{"formula": "hexagonal ScBa3Te5", "sg": "No. 193", "xc": "r2SCAN", "Ep,mid/Ep,max of the three principal plasma energies": 0.04, "solar-weighted absorptance of a planar surface [%]": 67, "luminous transmittance in daylight (10 nm film) [%]": 63, "−Re(ε)/Im(ε) at a wavelength of 633 nm": 0.00, "reflectivity R(λ = 633 nm) [%]": 23, "polarization-dependent reflectance difference (633 nm) [points]": 17}
{"formula": "orthorhombic Ta6CaO12", "sg": "No. 44", "xc": "r2SCAN", "Ep,mid/Ep,max of the three principal plasma energies": 0.93, "solar-weighted absorptance of a planar surface [%]": 76, "luminous transmittance in daylight (200 nm film) [%]": 5, "−Re(ε)/Im(ε) at a wavelength of 555 nm": 0.00, "reflectivity R(λ = 555 nm) [%]": 22, "polarization-dependent reflectance difference (555 nm) [points]": 9}
{"formula": "orthorhombic ZnLa3Si3", "sg": "No. 63", "xc": "r2SCAN", "Ep,mid/Ep,max of the three principal plasma energies": 0.88, "solar-weighted absorptance of a planar surface [%]": 48, "luminous transmittance in daylight (200 nm film) [%]": 0.00, "−Re(ε)/Im(ε) at a wavelength of 555 nm": 0.00, "reflectivity R(λ = 555 nm) [%]": 51, "polarization-dependent reflectance difference (555 nm) [points]": 5}
{"formula": "trigonal Mo4W2Nb3", "sg": "No. 164", "xc": "r2SCAN", "Ep,mid/Ep,max of the three principal plasma energies": 1, "solar-weighted absorptance of a planar surface [%]": 34, "luminous transmittance in daylight (10 nm film) [%]": 17, "−Re(ε)/Im(ε) at a wavelength of 532 nm": 0.00, "reflectivity R(λ = 532 nm) [%]": 56, "polarization-dependent reflectance difference (532 nm) [points]": 0}
{"formula": "tetragonal Ti3Ge", "sg": "No. 82", "xc": "r2SCAN", "Ep,mid/Ep,max of the three principal plasma energies": 0.67, "solar-weighted absorptance of a planar surface [%]": 45, "luminous transmittance in daylight (10 nm film) [%]": 25, "−Re(ε)/Im(ε) at a wavelength of 633 nm": 0.00, "reflectivity R(λ = 633 nm) [%]": 52, "polarization-dependent reflectance difference (633 nm) [points]": 1}
{"formula": "MgZn2-type Re2Lu", "xc": "r2SCAN", "Ep,mid/Ep,max of the three principal plasma energies": 0.85, "solar-weighted absorptance of a planar surface [%]": 37, "luminous transmittance in daylight (200 nm film) [%]": 0.00, "−Re(ε)/Im(ε) at a wavelength of 555 nm": 0.27, "reflectivity R(λ = 555 nm) [%]": 63, "polarization-dependent reflectance difference (555 nm) [points]": 3}
{"formula": "tetragonal Bi4Sn4MgY4Li3", "sg": "No. 111", "xc": "r2SCAN+rVV10", "Ep,mid/Ep,max of the three principal plasma energies": 1, "solar-weighted absorptance of a planar surface [%]": 51, "luminous transmittance in daylight (10 nm film) [%]": 32, "−Re(ε)/Im(ε) at a wavelength of 1550 nm": 1.13, "reflectivity R(λ = 1550 nm) [%]": 71, "polarization-dependent reflectance difference (1550 nm) [points]": 43}
{"formula": "Y3Si4", "sg": "Cmcm", "xc": "r2SCAN", "Ep,mid/Ep,max of the three principal plasma energies": 0.88, "solar-weighted absorptance of a planar surface [%]": 46, "luminous transmittance in daylight (10 nm film) [%]": 24, "−Re(ε)/Im(ε) at a wavelength of 633 nm": 0.00, "reflectivity R(λ = 633 nm) [%]": 55, "polarization-dependent reflectance difference (633 nm) [points]": 7}